DFT results

With DFT-r2SCAN, we obtain for the (010) surface of Ti4MoCo (space group Cmmm) a surface energy of 1.74 J/m2.
Calculations on the (0001) surface of skutterudite Ge3Ir2S3 with r²SCAN+rVV10 yield a surface energy of 1.38 J/m2.